DFT results

Compound & Symmetry & Functional & Remark & Result \\
\hline
CuGeF$_6$ & P3 & PBEsol & another spin order may be lower & total spin moment 1.00 μB per formula unit \\
Y$_3$Ge$_5$ & Fdd2 & r2SCAN & - & net magnetic moment 0.00 μB/formula unit \\
Sr$_3$Au$_{11}$ & Immm & r2SCAN & - & net moment per formula unit 0.00 μB \\
YMnCuAs$_2$ & I$\bar{4}$m2 & r2SCAN & not the ground state; doubtful: it relaxed to a cell whose proportions differ from the given one's by over 8% & total magnetic moment 4.29 μB per formula unit \\
K3Na2LiP18 & P1 & r2SCAN & - & magnetic moment per formula unit 0.00 μB \\
Fe$_2$BiSb$_2$O$_7$ & P2$_1$ & PBE+U & another spin order may be lower & total spin moment per formula unit 1.00 μB \\
Be$_2$ScAlO$_5$ & Cc & PBE & - & magnetic moment per formula unit 0.00 μB \\
MnRe$_5$Cd$_2$Ge$_4$ & Cmmm & HISS & not the ground state & magnetic moment 3.38 μB/formula unit \\
Sr$_4$CrFeO$_6$ & C2/m & PBEsol & not the ground state & magnetic moment 5.89 μB per formula unit \\
LiCa$_2$LaSeS$_3$ & Pnma & r2SCAN & - & total spin moment 0.00 μB/formula unit \\
Co$_4$Zn & I4/m & r2SCAN & - & total magnetic moment per formula unit 6.95 μB \\
V$_4$SbSe$_8$ & F$\bar{4}$3m & HSE06 & another spin order may be lower & magnetic moment 8.11 μB/formula unit \\